{"compound": "NaScTe2", "space_group": "P-3m1", "method": "PBEsol", "unit cell volume [Å³]": 112.6, "number of formula units Z": 1, "volume per atom [Å³]": 28.16}
{"compound": "Cs2Te", "space_group": "Fm-3m", "method": "r2SCAN+rVV10", "unit-cell volume (12 atoms) [Å³]": 699.8}
{"compound": "TiAl", "space_group": "Pnma", "method": "PBEsol", "unit cell volume [Å³]": 126.5, "number of atoms in the cell": 8}
{"compound": "TlInPo2", "space_group": "I4/mcm", "method": "r2SCAN+rVV10", "conventional cell volume (16 atoms) [Å³]": 552.0}
{"compound": "InGa3Al4Sb7As", "space_group": "P1", "method": "PBEsol", "conventional cell volume [Å³]": 461.7, "number of atoms in the cell": 16}
{"compound": "Fe3Ni3H2", "space_group": "Cmmm", "method": "r2SCAN", "unit cell volume [Å³]": 143.0, "number of formula units Z": 2}
{"compound": "α-BaSn(PO4)2", "method": "r2SCAN", "cell volume V (24 atoms) [Å³]": 341.0}
{"compound": "Ti5Pt", "space_group": "Cmmm", "method": "PBEsol", "volume of the conventional unit cell [Å³]": 190.4, "number of atoms in the cell": 12, "volume per atom [Å³]": 15.87}